DFT results

r2SCAN+rVV10 run on ThCr2Si2-type SrPd2Sb2 finished: magnetic moment per formula unit = 0.00 μB
DFT (r2SCAN) run on Mn2GaGe (space group I4mm, tetragonal) finished: magnetic moment per formula unit = 0.0 μB
r2SCAN+U run on Mg2MoO4 (space group P4122, tetragonal) finished: magnetic moment per formula unit = 0.00 μB
TASK run on V2Se5 (space group P21/m, monoclinic) (remark: another spin order may be lower) finished: magnetic moment per formula unit = 1.39 μB
DFT (r2SCAN) run on Y2O2BrCl (space group P4mm, tetragonal) finished: magnetic moment per formula unit = 0.00 μB
DFT (r2SCAN) run on NaCuCl3 (space group Pnma) finished: magnetic moment per formula unit = 0.00 μB
DFT (PBEsol) run on CoMnCTe (space group Pmn21, orthorhombic) (remark: another spin order may be lower) finished: magnetic moment per formula unit = 2.23 μB
DFT (LDA) run on MnSTe (space group P2/m, monoclinic) finished: magnetic moment per formula unit = 2.61 μB
BEEF-vdW run on TiWCoRu5Al4 (space group Pmm2, orthorhombic) finished: magnetic moment per formula unit = 0.13 μB
v2-sregTM run on FeCo2Rh (space group I-4m2, tetragonal) (remark: another spin order may be lower) finished: magnetic moment per formula unit = 6.87 μB
r2SCAN+U run on InTiIrO5 (space group Pnma, orthorhombic) finished: magnetic moment per formula unit = 0.00 μB
DFT (PBEsol) run on Ba3ScMn2O9 (space group P-3m1, trigonal) finished: magnetic moment per formula unit = 0.00 μB
DFT (r2SCAN) run on NaBiTi2O6 (space group R3, rhombohedral) finished: magnetic moment per formula unit = 0.00 μB
DFT (PBE) run on tetragonal Fe2As (remark: other calculations of this phase find no net moment) finished: magnetic moment per formula unit = 3.32 μB
DFT (r2SCAN) run on Li7Ni (space group Fm-3m, cubic) finished: magnetic moment per formula unit = 0.00 μB
DFT (r2SCAN) run on CsCrH4 (space group C2/m, monoclinic) finished: magnetic moment per formula unit = 0.00 μB
DFT (PBE) run on Cr2NBr (space group P3m1) (remark: doubtful; another spin order may be lower) finished: magnetic moment per formula unit = 0.98 μB
r2SCAN+rVV10 run on NaReO4 (space group I41/a, tetragonal) finished: magnetic moment per formula unit = 0.00 μB
DFT (LDA) run on Mn2NiGe (space group P4/mmm, tetragonal) (remark: other calculations of this phase find no net moment) finished: magnetic moment per formula unit = 3.62 μB
r2SCAN+U run on CaLaMnSbO6 (space group Pc, monoclinic) finished: magnetic moment per formula unit = 0.00 μB
r2SCAN+rVV10 run on Bi7TiSb24S48 (space group Cm, monoclinic) (remark: the magnetic order is undecided) finished: magnetic moment per formula unit = 1.00 μB
DFT (r2SCAN) run on LiMnS2 (space group P21/c) finished: magnetic moment per formula unit = 0.00 μB
PBEsol+SOC run on Co2NiIrAl4 (space group Pmm2, orthorhombic) (remark: another spin order may be lower) finished: magnetic moment per formula unit = 0.64 μB
hybrid DFT (HSE06) run on Y3CNS (space group P3m1) finished: magnetic moment per formula unit = 0.00 μB